| Formula | Symmetry | Case | Functional | Average volume per atom [Å3/atom] |
|---|---|---|---|---|
| GaCuTe2 | Pm | under biaxial strain of -1.6% in the (001) plane | r²SCAN+D3(BJ) | 25.6 |